Within PBEsol, tetragonal CoPtPdNi₅ intermetallic (space group No. 123) is found to have a unit-cell volume of 92.91 Å³ and a number of atoms in the cell of 8.
tetragonal tantalum antimonide Ta₃Sb₄ (space group No. 139) was studied in r²SCAN+rVV10, where its unit cell volume (14 atoms) equals 338.0 Å³ and its volume per atom equals 24.14 Å³.
Within r2SCAN, tetragonal SrMg₂PtGa intermetallic (space group No. 107) is found to have a unit cell volume of 229.6 Å³ and a number of formula units Z of 2.
BaSrIrO4 (space group I4mm) was studied in SevenNet-l3i5 (machine-learned potential), where its cell volume V (14 atoms) equals 211.8 Å³.